Computed values

| compound | symmetry | system | method | remark | total magnetic moment change ΔM [μ_B] |
|---|---|---|---|---|---|
| VO(SeO₃) | P2₁/c | neutral oxygen vacancy, 4e site (0.44, 0.51, 0.81), under O-rich conditions | r2SCAN+U | - | 2 |
| SrCa₂Pd₂Pt₇ | R3̄m | neutral platinum vacancy, Wyckoff position 18h (0.17, 0.83, 0.25), in the Pt-rich limit | r2SCAN | ends as Pd on Pt's site beside a vacancy of Pd | 0.0 |
| Cu₂V₂O₇ | Fdd2 | neutral oxygen vacancy, 16b site (0.1, 0.09, 0.7), under O-rich conditions | r2SCAN | - | 2 |
| WSi₂O₆ | C2/c | neutral oxygen vacancy, 8f (0.14, 0.25, 0.21), under oxygen-rich growth conditions | r2SCAN+U | - | 0.0 |